We ran r2SCANh on YAuO$_{2}$ [R-3m] and found that its total spin moment is 0.00 μB per formula unit.